DFT results

tetragonal MgRhZn2 (space group P4/mmm, no. 123) by r²SCAN -> intensity reflection coefficient at 450 nm 39 %, intensity reflection coefficient at 550 nm 40 %, intensity reflection coefficient at 633 nm 58 %, intensity reflection coefficient at 650 nm 62 %
trigonal TaBS (space group P-3m1, no. 164) by r2SCAN+rVV10 -> intensity reflection coefficient at 450 nm 41 %, intensity reflection coefficient at 550 nm 42 %, intensity reflection coefficient at 633 nm 40 %, intensity reflection coefficient at 650 nm 41 %
monoclinic Zn2Ga3Al4 (space group C2/m, no. 12) by r²SCAN -> intensity reflection coefficient at 450 nm 91 %, intensity reflection coefficient at 550 nm 90 %, intensity reflection coefficient at 633 nm 88 %, intensity reflection coefficient at 650 nm 88 %
hexagonal Sc2PTe (space group P63/mmc, no. 194) by r²SCAN -> intensity reflection coefficient at 450 nm 35 %, intensity reflection coefficient at 550 nm 36 %, intensity reflection coefficient at 633 nm 39 %, intensity reflection coefficient at 650 nm 39 %
orthorhombic La3IrZn (space group Fmmm, no. 69) by r²SCAN -> intensity reflection coefficient at 450 nm 52 %, intensity reflection coefficient at 550 nm 60 %, intensity reflection coefficient at 633 nm 62 %, intensity reflection coefficient at 650 nm 63 %
orthorhombic La3Pt2Ga9 (space group Immm, no. 71) by r²SCAN -> intensity reflection coefficient at 450 nm 55 %, intensity reflection coefficient at 550 nm 60 %, intensity reflection coefficient at 633 nm 59 %, intensity reflection coefficient at 650 nm 59 %
hexagonal YScPt (space group P-62m, no. 189) by r²SCAN -> intensity reflection coefficient at 450 nm 37 %, intensity reflection coefficient at 550 nm 42 %, intensity reflection coefficient at 633 nm 46 %, intensity reflection coefficient at 650 nm 47 %
cubic ScPdAgGa (space group F-43m, no. 216) by r²SCAN -> intensity reflection coefficient at 450 nm 35 %, intensity reflection coefficient at 550 nm 40 %, intensity reflection coefficient at 633 nm 62 %, intensity reflection coefficient at 650 nm 65 %